Computed values

According to r2SCAN+rVV10, AuBr₃ClRb [C2] has a volume of the conventional unit cell of 748.3 Å³, a number of atoms in the cell of 24 and a volume per atom of 31.18 Å³. According to PBEsol, L12 PbPt₃ has a volume of the conventional unit cell (Z = 1) of 67.02 Å³ and a volume per atom of 16.76 Å³. According to r2SCAN+rVV10, Rb₅CmO₄ [Pmmn] has a volume of the conventional unit cell (20 atoms) of 500.0 Å³. At the revTPSS level, pyrophanite (manganese(II) titanate) shows a volume of the conventional unit cell (hexagonal axes) of 321.9 Å³ and a number of formula units Z of 6. According to r2SCAN, As₆MgSc₅ [C2/m] has a volume of the conventional unit cell of 495.4 Å³ and a number of atoms in the cell of 24. According to PBEsol+D3(BJ), AlIn4As3Sb2 [Cm] has a volume of the conventional unit cell of 579.9 Å³ and a number of atoms in the cell of 20. At the CHGNet 0.3.0 (machine-learned potential) level, CuNi [C2/m] shows a volume of the conventional unit cell (Z = 4) of 89.62 Å³. At the PET-OMat-S (machine-learned potential) level, GeSn₇ [Cm] shows a volume of the conventional unit cell (16 atoms) of 561.9 Å³ and a volume per atom of 35.12 Å³.